First-principles data

We ran DFT (r2SCAN) on Mg₂Ni₅B₄ (C2/m, #12) and found that its total magnetic moment per formula unit is 0.00 μB.
When Pt₈Te₇ (R3m, #160) is calculated with r2SCAN+rVV10, the total magnetic moment per formula unit is 0.00 μB.
We ran DFT (r2SCAN) on Rh₄Ge₂SbP (Pm, #6) and found that its total magnetic moment per formula unit is 0.00 μB.
We ran DFT (r2SCAN) on Ag₇InF₁₂ (R-3, #148) and found that its total magnetic moment per formula unit is 2.0 μB.
When SmHS₂ (P2₁/m, #11) is calculated with DFT (r2SCAN) (remark: 4f moments left out), the total magnetic moment per formula unit is 0.00 μB.
When Sr₂Pd₃Au₃Ga₄ (P6/mmm, #191) is calculated with DFT (r2SCAN), the total magnetic moment per formula unit is 0.00 μB.
When BaAg₈ (Cmmm, #65) is calculated with DFT (r2SCAN), the total magnetic moment per formula unit is 0.00 μB.
We ran DFT (LDA) on Fe₂NiB (Pnma, #62) and found that its total magnetic moment per formula unit is 4.23 μB.